Fm-3m Rh(110) on Pmc21 InGaN2(100) [wurtzite (11-20)] | r2SCAN+rVV10 | shortest film–substrate distance 1.96 Å | interface dipole 0.52 eV
Hf2Rh2In (P4/mbm), interstitial O | DFT (r2SCAN) | binding energy Eb of one inserted O atom 3.18 eV | change in cell volume induced by one extra oxygen atom 7.9 Å3 | total magnetic moment of the cell with one extra O atom relative to the pristine cell 0.00 Bohr magnetons
Cs2PdAt6 (Fm-3m) | r2SCAN+rVV10 | minimum palladium–astatine bond distance d_min 2.81 Å | minimum cesium–astatine bond distance d_min 4.07 Å
filled skutterudite TbRu4P12 | DFT (r2SCAN) | bare plasma frequency ωpl 1.61 eV | Fermi-surface rms average of vF 2.32 ×10⁵ m/s | resistivity–mean free path product (ρλ) 51.9 ×10⁻¹⁶ Ω m²
ScPd2Bi (Fm-3m) | hybrid DFT (HSE06) | calculated band gap including spin-orbit coupling 0.00 eV
BeCdSn2As4 (I-4) | r2SCAN+rVV10 | constant-volume specific heat capacity at 298 K 0.278 J/g·K
GeTeSe (Immm) | r2SCAN+rVV10 | interband imaginary permittivity ε″ at 0.5 eV 2.9 | interband imaginary permittivity ε″ at 0.75 eV 2.7 | interband imaginary permittivity ε″ at 1 eV 0.68 | interband imaginary permittivity ε″ at 1.25 eV 0.79 | interband imaginary permittivity ε″ at 1.5 eV 1.2 | interband imaginary permittivity ε″ at 2 eV 4.9
K2MgSiO4 (Pca21), ion: Mn2+ | r2SCAN+U, scaled to measurement | Eem(Mn²⁺) from r²SCAN+U 2.28 eV
NbCoCuAl (F-43m) | DFT (r2SCAN) | highest spin moment in any atom-centred sphere 1.01 Bohr magnetons
Fe3Pt3Sb2As (P-6), lattice parameters set to Fe3Ni3Sb2As values | PET-OMat-S (machine-learned potential) | lowest Γ-point phonon frequency excluding acoustic modes (imaginary reported as negative) -70.29 cm⁻¹
CaRhGe2 (Immm) | DFT (r2SCAN) | ⟨V_Bader⟩(Ca) 13.4 Å3 | ⟨V_Bader⟩(Rh) 21.6 Å3 | ⟨V_Bader⟩(Ge) 21.0 Å3
Sr2CuZn6Al (R-3m) | DFT (r2SCAN) | interband imaginary permittivity ε″ at 0.5 eV 87 | interband imaginary permittivity ε″ at 0.75 eV 62 | interband imaginary permittivity ε″ at 1 eV 39 | interband imaginary permittivity ε″ at 1.25 eV 30 | interband imaginary permittivity ε″ at 1.5 eV 29 | interband imaginary permittivity ε″ at 2 eV 23
hexagonal AuSn (10-10) contact to cubic Ba2MgWO6 (100) | r2SCAN+rVV10 with HSE06 band edges (remark: this method failed a lab check: a barrier's change between two metals on one substrate) | n-SBH 0.88 eV | p-SBH 3.40 eV
Ca3CuAl3Sn2 (P-62m) | DFT (r2SCAN) | average Bader charge of Ca 1.33 e | average Bader charge of Cu -1.29 e | average Bader charge of Al 0.28 e | average Bader charge of Sn -1.78 e
Sr2SnSbSe5 (Cmc21) | r2SCAN+rVV10 | ⟨V_Bader⟩(Sr) 20.1 Å3 | ⟨V_Bader⟩(Sn) 21.3 Å3 | ⟨V_Bader⟩(Sb) 23.9 Å3 | ⟨V_Bader⟩(Se) 33.9 Å3
Ti5C4N (Immm) | DFT (r2SCAN) | formation energy from the elements -1.20 eV per atom